Calculated properties

Bi2Te3 (space group #166) by rev-vdW-DF2 => volume of the conventional unit cell (hexagonal axes, Z = 3) 540.4 Å³
CuAu-ordered Ga2SbAs by DFT (LDA) => volume of the unit cell 99.85 Å³, number of formula units Z 1, volume per atom 24.96 Å³
GaSbS2 (space group #166) by PET-OMat-S (machine-learned potential) => unit-cell volume (hexagonal axes) 277.6 Å³, number of atoms in the cell 12, volume per atom 23.13 Å³
Ba4Pt6O19 (space group #197) by DFT (r2SCAN) => volume of the conventional unit cell (Z = 2) 831.1 Å³
CaPtRh2O6 (space group #65) by DFT (r2SCAN) => cell volume (20 atoms) 231.4 Å³
NaLiNb2Se4 (space group #164) by PET-OMat-S (machine-learned potential) => unit cell volume 157.9 Å³, number of formula units Z 1
Mg14SiSb (space group #38) by SevenNet-l3i5 (machine-learned potential) => unit cell volume (32 atoms) 719.4 Å³
Na3AgO (space group #221) by DFT-PBEsol => unit cell volume (5 atoms) 97.20 Å³
Ca2CuS3 (space group #71) by DFT (r2SCAN) => volume of the unit cell 251.1 Å³, number of atoms in the cell 12
RbNa2FeF5 (space group #127) by PBE+U => unit cell volume 284.4 Å³, number of formula units Z 2
Ba3Ga4Si2 (space group C2/m) by DFT-PBEsol => volume of the conventional unit cell (Z = 2) 484.0 Å³, volume per atom 26.89 Å³
ZnAlAsSe (space group Pmm2) by r²SCAN+rVV10 => volume of the conventional unit cell (Z = 1) 90.36 Å³